DFT results

## Pt9Cu3B5 (P-62m), electrons
HSE06+SOC results
Seebeck coefficient at 300 K (doping 1e+18 per cm³): -12 μV/K
Seebeck coefficient at 300 K (doping 1e+19 per cm³): -12 μV/K
Seebeck coefficient at 300 K (doping 1e+20 per cm³): -12 μV/K
Seebeck coefficient at 300 K (doping 1e+21 per cm³): -10 μV/K

## Ba2P2TeO9 (P-1), Ba vacancy, site 2i at 0.37 0.81 0.42, in the growth that favours it most
r²SCAN with HSE06 band edges results
formation energy with Fermi level in mid gap: 0.82 eV

## cubic calcium fluoride (Fm-3m, no. 225), La_Ca-V_Ca
HSE06 results
binding energy (positive if they attract) (Fermi level at mid-gap): 1.17 eV

## tetragonal LaScOs (P4/nmm, no. 129)
GGA-PBEsol results
remark: without LO-TO splitting
highest zone-center phonon frequency: 265 cm⁻¹

## Tl3In2O5(OH)5 (Pmn21)
r²SCAN+rVV10 results
shear modulus: 47 GPa
Young's modulus: 125 GPa

## monoclinic GeBr2F10 (P21/c, no. 14), conduction-band electrons
HSE06+SOC results
highest power factor over relaxation time (300 K): 5.1 ×10¹⁰ W/(m K² s)
highest power factor over relaxation time (600 K): 11 ×10¹⁰ W/(m K² s)
highest power factor over relaxation time (900 K): 14 ×10¹⁰ W/(m K² s)

## tetragonal LaAg4In2 (I4/mmm, no. 139)
r²SCAN results
volume: 21.4 Å³ per atom

## MgZn2-type BaMg2, Ca_Ba center, site fraction 1/12
mBEEF results
density of states within about 0.4 eV of the Fermi level: 0.748 states/eV per atom

## Hf4AlAs (I422)
PBEsol+SOC results
electron phonon coupling lambda: 0.22
three lowest branches share of lambda: 23 %
superconducting temperature: 0.00 K
superconducting temperature anisotropic: 0.00 K
Sommerfeld coefficient with phonon enhancement: 5.8 mJ/(K² mol of formula units)
states of both spins at Fermi level: 0.34 per eV per atom

## monoclinic La4GeAsSe2 (P2/m, no. 10)
r²SCAN+rVV10 results
elastic constant (C11): 117 GPa
elastic constant (C12): 36.1 GPa
elastic constant (C13): 50.0 GPa
elastic constant (C22): 123 GPa
elastic constant (C23): 51.6 GPa
elastic constant (C33): 107 GPa

## tetragonal strontium zirconate, La_Sr center
r²SCAN with HSE06 band edges results
remark: further charges may be stable; The perfect crystal gains by a distortion that a defect or a carrier set off in another calculation, so it is probably unstable at 0 K, and these numbers are for the undistorted form
unpaired electrons (charge +1): 0.00
unpaired electrons (charge 0): 1

## rhombohedral calcium orthovanadate (R-3m, no. 166), positive charge carriers (holes)
r²SCAN+SOC results
highest power factor over relaxation time (300 K): 17 ×10¹⁰ W/(m K² s)
highest power factor over relaxation time (600 K): 36 ×10¹⁰ W/(m K² s)
highest power factor over relaxation time (900 K): 43 ×10¹⁰ W/(m K² s)

## rhombohedral nitrogen trifluoride (R3m, no. 160)
rev-vdW-DF2 results
formation energy: -0.53 eV per atom

## RbNpTaO6 (Imma)
r²SCAN+U results
calculated band gap: 2.34 eV

## monoclinic Li2CrCl4 (C2/c, no. 15)
r²SCAN+U results
net magnetic moment: 0.00 μB per atom

## cubic calcium scandium germanate (Ia-3d, no. 230)
r²SCAN+SOC results
valence spin splitting: 0.00 meV
valence spin splitting coefficient α: 0.00 eV Å
conduction spin splitting: 0.00 meV
conduction spin splitting coefficient α: 0.00 eV Å